Computed values

Within r2SCAN+U, rhombohedral AlVO$_{3}$ [R3c] (remark: not an altermagnet) is found to have a transport spin polarization for the optimal current direction of 0.00 %, a maximal altermagnetic spin-splitting energy of 0.00 eV and a mean altermagnetic spin-splitting energy ⟨ΔE⟩ of 0.000 eV.

Within r2SCAN meta-GGA, monoclinic Bi$_{2}$O$_{3}$(SeO$_{4}$) [P2$_{1}$] (remark: not an altermagnet) is found to have a transport spin polarization for the optimal current direction of 0.00 %, a maximal altermagnetic spin-splitting energy of 0.00 eV and a mean altermagnetic spin-splitting energy ⟨ΔE⟩ of 0.000 eV.